Within r2SCAN+rVV10, C8H24Cl2CuN4O8 (space group #2) is found to have a site moments (Cu) of 0.60 μB.
Pd4Al3Ge (space group #146) was studied in r2SCAN, where its states at the Fermi level equals 0.20 per eV per atom.
Within r2SCAN+SOC, conduction electrons in CaRh2B2 (space group #70) (remark: The undoped crystal's own electrons and holes change the coefficient by 10 μV/K or more up to 10²¹ per cm³ at 300 K, up to 10²¹ at 600 K and up to 10²¹ at 900 K, and the second set's often at heavier doping and lower temperature too. Those values, of which some even have their sign reversed, hang on the overlap, and on giving electrons and holes the same relaxation time. r2SCAN can close a real gap. HSE06 gives these bands no gap) is found to have a Seebeck coefficient at 900 K (doping 1e+18 per cm³) of 16 μV/K, a Seebeck coefficient at 900 K (doping 1e+19 per cm³) of 16 μV/K, a Seebeck coefficient at 900 K (doping 1e+20 per cm³) of 14 μV/K and a Seebeck coefficient at 900 K (doping 1e+21 per cm³) of -4 μV/K.
Within TM, Rb2K2BeAs2 (space group #166) is found to have a formation energy of -0.39 eV/atom.
Within r2SCAN, TiMnCoPt (space group #47) is found to have a sizes of spin moments (with spin-orbit coupling, Ti) of 0.69 μB, a sizes of spin moments (with spin-orbit coupling, Mn) of 3.55 μB, a sizes of spin moments (with spin-orbit coupling, Co) of 1.55 μB and a net spin moment (with spin-orbit coupling) of 4.16 μB per formula unit.
The (110) surface of Pt5Ga3 (space group Cmmm) (ending in half a plane of Pt over Ga) was studied in r2SCAN, where its tensile surface stress averaged over directions equals 0.5 N/m.
Within AFQMC on cohesion (against r2SCAN), LiInO2 (space group #141) is found to have a correction by AFQMC to the cohesive energy of 0.06 eV per atom.
Within HSE06, HfRhPtPd (space group #47) is found to have a calculated band gap of 0.00 eV.
Within r2SCAN+rVV10, the Pt(111)/ZrSiO4(100) interface (remark: this method failed a lab check: a work of adhesion's change between two substrates) is found to have a work of separation of 0.91 J/m², a work of adhesion (at most twice the metal's surface energy) of 0.91 J/m² and a contact angle of 125 degrees.
Within r2SCAN+rVV10, ordered Cd0.75Zn0.25Te (space group #215) is found to have a shear modulus of 15.6 GPa, a Young's modulus of 42.0 GPa, a Poisson ratio of 0.34, a density of 5.77 g/cm³, a hydrostatic bulk modulus of 44.8 GPa and a universal anisotropy index of 0.86.
Ni3(PO4)2 (space group #64) was studied in r2SCAN+U, where its mean Bader charge (Ni) equals 1.41 e, its mean Bader charge (P) equals 3.86 e and its mean Bader charge (O) equals -1.49 e.
Nb5Pb (space group #65) (-0.5% biaxial strain in the (010) plane) was studied in PBEsol, where its density of states within about 0.2 eV of the Fermi level equals 0.828 states/eV per atom, its energy relative to the unstrained cell equals 0.714 meV/atom and its mean in-plane stress, positive in tension equals -1.295 GPa.
Within r2SCAN, Ba3Pd7Ga2 (space group R-3m) is found to have a field gradient Vzz (Ga) of -7.95 ×10²¹ V/m², a field gradient's asymmetry (Ga) of 0.00, a quadrupole coupling size (Ga) of 32.9 MHz and a highest NQR line (Ga) of 16.4 MHz.
Within r2SCAN+rVV10, Ag3VSe3S (space group #160) is found to have an energy above hull of 92 meV/atom, a cohesive energy of 3.56 eV/atom and a density of 4.86 g/cm³.
Within r2SCAN+rVV10 with HSE06 band edges, Pmc21 AlGaN2(100) [wurtzite (11-20)] on P-62m CaP(10-10) is found to have a valence offset (film less substrate) of -2.27 eV and a conduction offset (film less substrate) of 1.09 eV.
Tutton's salt K2Fe(SO4)2·6H2O (1 0 -2) (outermost layer a half-occupied layer of H, subsurface a half-occupied layer of H and H) was studied in r2SCAN+U, where its surface energy equals 0.26 J/m2.